Calculations on the (101̄1) face of rhombohedral AlGaAg₂Y₄ [R3̄m] (terminated by Al over Y and, on the other side, terminated by Y over Ag, Y and Ga) with r2SCAN meta-GGA yield a mean E_surf of 1.38 J m⁻² and a mean tensile surface stress τ (in-plane average) of 0.7 N/m.